compound	symmetry	method	result
rock-salt PbSe	Fm-3m	DFT (LDA)	cell volume V (8 atoms) 220.5 Å³
tetragonal YScP₂	P4/mmm, No. 123	vdW-DF3-opt1	cell volume V 81.39 Å³; number of atoms in the cell 4; volume per atom 20.35 Å³
ZnTe	F-43m	PBE+D3(BJ)	cell volume V (8 atoms) 225.5 Å³; volume per atom 28.19 Å³
hexagonal HfSiC₂	P6₃mc, No. 186	DFT (r2SCAN)	cell volume V (8 atoms) 104.6 Å³
monoclinic LiAlP₂S₆	C2/c, No. 15	r²SCAN+rVV10	cell volume V (40 atoms) 818.8 Å³
monoclinic Sn₃F₈	P2₁/c, No. 14	r²SCAN+rVV10	cell volume V 330.0 Å³; number of formula units Z 2; volume per atom 15.00 Å³
trigonal V₅S₈	P312, No. 149	r²SCAN+rVV10	cell volume V 629.8 Å³; number of atoms in the cell 39; volume per atom 16.15 Å³
orthorhombic Ga	Cmce, No. 64	DFT-PBE	cell volume V 162.4 Å³; number of atoms in the cell 8
antiperovskite Er₃AlC	-	DFT (r2SCAN)	cell volume V 111.1 Å³; number of formula units Z 1
rock-salt PbTe	Fm-3m	DFT-PBEsol	cell volume V 266.4 Å³; number of formula units Z 4
orthorhombic ordered In₀.₄Ga₀.₆As	Imm2, No. 44	DFT-PBEsol	cell volume V (20 atoms) 496.0 Å³; volume per atom 24.80 Å³
fluorite-type PtAl₂	-	DFT-PBEsol	cell volume V (Z = 4) 205.0 Å³; volume per atom 17.08 Å³
CsInMo2O8	P-3m1	DFT-PBEsol	cell volume V (Z = 1) 240.4 Å³
tetragonal CoNi₁₂Ge₃	P4/mmm, No. 123	DFT (LDA)	cell volume V 167.8 Å³; number of formula units Z 1
monoclinic Sc₅AlN₆	C2/m, No. 12	MACE-MPA-0 (machine-learned potential)	cell volume V (Z = 2) 265.1 Å³
tetragonal La₂Pd₂O₅	P4₂/m, No. 84	hybrid DFT (HSE06)	cell volume V 251.3 Å³; number of formula units Z 2
hexagonal BaNi₂Ga	P6₃/mmc, No. 194	DFT (r2SCAN)	cell volume V (Z = 2) 166.6 Å³; volume per atom 20.82 Å³
hexagonal ZnGeN₂	P6̄m2, No. 187	PBE+D3(BJ)	cell volume V (Z = 1) 51.66 Å³
orthorhombic CaPbGa₄O₈	Imm2, No. 44	DFT (r2SCAN)	cell volume V (28 atoms) 381.9 Å³; volume per atom 13.64 Å³
MnHg7O2	C2/m	DFT (r2SCAN)	cell volume V (40 atoms) 819.6 Å³; volume per atom 20.49 Å³
rhombohedral B₄N₃P	R3̄m, No. 166	PBE+D3(BJ)	cell volume V (hexagonal axes, Z = 6) 524.9 Å³; volume per atom 10.94 Å³
rhombohedral CsCd₄P₃	R3̄m, No. 166	DFT-PBEsol	cell volume V (hexagonal axes, 24 atoms) 606.8 Å³
CaBiS3	C2/m	hybrid DFT (HSE06)	cell volume V (Z = 4) 548.2 Å³
orthorhombic LiEuPSe₄	Ama2, No. 40	optB86b-vdW	cell volume V (28 atoms) 693.0 Å³